DFT results

r2SCAN+U+rVV10 predicts that I$_6$MnNb (space group P312, no. 149) has a density ρ of 5.17 g/cm³ and an energy above the lowest-energy combination of other phases of 26 meV atom⁻¹.
r2SCAN with spin-orbit coupling gives CuInSnTe$_4$ (space group I$\bar{4}$, no. 82) an energy gap from the r2SCAN meta-GGA with spin-orbit interaction of 0.36 eV.
r2SCAN meta-GGA predicts that CsAg4Sb2 (space group Cmmm) has a density ρ of 6.70 g/cm³, a cohesive energy per atom of 2.60 eV per atom and a N(E$_F$) of 0.352 per eV per atom.
MACE-MPA-0 (machine-learned potential) gives Al$_4$Sr (space group I4/mmm, no. 139) a minimum optical phonon frequency ω$_{min}$ at the Γ point (imaginary modes negative) of 93.68 cm-1.
DFT-LDA gives a (0001)-oriented surface of Al$_2$Cu (space group P$\bar{3}$m1, no. 164) (6.2 Å thick film) a work function Φ of 4.4 eV.
r2SCAN meta-GGA gives B$_4$Co$_4$La (space group P4$_2$/n, no. 86) a volume of 11 A^3/atom.
r2SCAN meta-GGA predicts that PdAsTe (space group P213) has a formation energy from the elements of -0.3 eV per atom.
r2SCAN meta-GGA gives As$_2$Mn$_4$Zr (space group P4$_2$/mnm, no. 136) a density ρ of 7.28 g/cm³, an energy above the lowest-energy combination of other phases of 88 meV atom⁻¹, a cohesive energy per atom of 3.93 eV per atom and a N(E$_F$) of 0.71 per eV per atom.
DFT (PBEsol) gives Cu$_2$NiPt (space group I4/mmm, no. 139) a volume of 12 A^3/atom.
DFT (PBEsol) predicts that Ge$_3$Si (space group P$\bar{4}$m2, no. 115) ((001)-plane biaxial strain: -3%) has a volume of 21 A^3/atom.
r2SCAN meta-GGA predicts that CeNiAsN (space group P4/nmm) has a density ρ of 7.33 g/cm³, an energy above the lowest-energy combination of other phases of -60 meV atom⁻¹, a cohesive energy per atom of 5.21 eV per atom and a N(E$_F$) of 0.56 per eV per atom.
r2SCAN meta-GGA predicts that a (1 1 0)-oriented surface of CoCuNi (space group Imm2, no. 44) (10.1 Å thick film) has a total magnetic moment per atom of 0.8 Bohr magnetons per atom.
r2SCAN meta-GGA predicts that Ca$_4$GePd$_3$ (space group Pmn2$_1$, no. 31) has a density ρ of 4.74 g/cm³, an energy above the lowest-energy combination of other phases of 60 meV atom⁻¹, a cohesive energy per atom of 3.73 eV per atom and a N(E$_F$) of 0.63 per eV per atom.
DFT (PBEsol) gives Ti2CAs (space group R-3m) a θ$_D$ from the mean sound velocity of 396.3 K.
DFT (PBEsol) predicts that CuO$_3$Zn$_2$ (space group I4/mmm, no. 139) (remark: doubtful) has a total magnetic moment per atom of 0.1 Bohr magnetons per atom.
RPBE against the same mixture predicts that Be$_8$K$_5$O$_{12}$Rb$_3$ (space group Pm, no. 6) (compare: mixture) has a RPBE reaction energy for formation from the competing phases of -10 meV atom⁻¹.
DFT (PBEsol) predicts that MgZn (space group P6$_3$/mmc, no. 194) (under biaxial strain of +2% in the (0001) plane, other dimensions fixed) (remark: doubtful) has a strain-induced change in total energy of 5.674 meV atom⁻¹.
PET-OMat-S (machine-learned potential) gives K3BrO (space group Pm-3m) a volume of 29 A^3/atom.
r2SCAN meta-GGA predicts that CsCuHfSSe$_2$ (space group Cmcm, no. 63) has a density ρ of 6.13 g/cm³ and a cohesive energy per atom of 4.53 eV per atom.
r2SCAN+rVV10 gives Br$_2$LaO (space group C2/m, no. 12) a formation energy from the elements of -2.5 eV per atom.
DFT (PBE) predicts that a thin (111)-oriented layer of Ta (about 10 Å thick, with titanium in place of the outermost tantalum) has a total magnetic moment per atom of 0.2 Bohr magnetons per atom.
r2SCAN+U predicts that Ag$_2$CoF$_6$Na (space group Fm$\bar{3}$m, no. 225) has a calculated energy band gap of 2.7 eV.
DFT (PBE) predicts that rhombohedral BaO$_3$Ti (space group R3m, no. 160) (+3% [0001] uniaxial strain, lateral dimensions fixed) has a strain-induced change in total energy of 6.782 meV atom⁻¹ and a uniaxial normal stress (compression negative) of 5.100 GPa.
r2SCAN meta-GGA gives CaMgN$_2$Zn (space group P3m1, no. 156) a DOS effective mass of electrons m$_{de}$ of 0.19 m_e, a m*$_e$ along the lightest axis of 0.20 m_e, a largest principal value of the conduction-band effective mass tensor of 0.20 m_e, a vertical energy gap from the conduction band edge to the next band up of 2.94 eV, a valence-band DOS effective mass of 1.65 m_e and a minimum eigenvalue of the hole effective-mass tensor of 0.69 m_e.